compound  symmetry  functional  conventional cell volume [Å³]  number of formula units Z  volume per atom [Å³]
tetragonal GaIr₃  No. 139  r²SCAN  113.2  2  14.15
tetragonal Hf₂ReRh  No. 123  r2SCAN-L  69.52  1  17.38